DFT results

At the r2SCAN shifted to the HSE06 gap level, HfZrO4 (P-1) shows a n∞ of 2.09, a high-frequency dielectric constant of 4.37, a n(589 nm) of 2.13, a birefringence in the long-wavelength limit of 0.075, a 589 nm birefringence of 0.081 and an Abbe number Vd of 44.

At the PBEsol level, monoclinic Sb2B2PAs3 (Cm) shows an average volume per atom of 20.1 Å³/atom.